DFT results

Compound; Space group; Method; D(E) averaged from about 0.4 eV below to about 0.4 eV above EF [states/eV per atom]
In8N5P3; Pm; PBEsol; 0.082